r²SCAN+rVV10 with HSE06 band edges predicts that Ge on Sb's site in RbSb2 (C2/m) (site 4i at 0.1 0 0.61) has a (0/-) charge transition level above the VBM of 0.13 eV and a (0/-) charge transition level below the CBM of 0.75 eV.